{"compound": "PdPtCu2", "space_group": "#123", "method": "r2SCAN", "energy above the hull (EAH) [meV/atom]": 19, "cohesive energy of the solid [eV atom⁻¹]": 4.53, "DOS at E_F [per eV per atom]": 0.67, "γ_band [mJ/(mol K²)]": 6.36, "theoretical density [g/cm^3]": 13.32, "energy of formation including the spin-orbit interaction [eV atom⁻¹]": -0.128}
{"compound": "Y2Pd6Sb3", "space_group": "#189", "method": "r2SCAN", "energy above the hull (EAH) [meV/atom]": 148, "cohesive energy of the solid [eV atom⁻¹]": 4.40, "DOS at E_F [per eV per atom]": 0.41, "γ_band [mJ/(mol K²)]": 10.6, "theoretical density [g/cm^3]": 8.67, "energy of formation including the spin-orbit interaction [eV atom⁻¹]": -0.714}
{"compound": "La2Mn3Cu9As7", "space_group": "P-6", "method": "r2SCAN", "energy above the hull (EAH) [meV/atom]": 24, "cohesive energy of the solid [eV atom⁻¹]": 3.95, "DOS at E_F [per eV per atom]": 0.07, "γ_band [mJ/(mol K²)]": 3.4, "theoretical density [g/cm^3]": 7.47}
{"compound": "BaEu2VO5", "space_group": "#71", "method": "r2SCAN+U", "energy above the hull (EAH) [meV/atom]": 0.0, "DOS at E_F [per eV per atom]": 0.83, "γ_band [mJ/(mol K²)]": 17.64, "theoretical density [g/cm^3]": 7.28}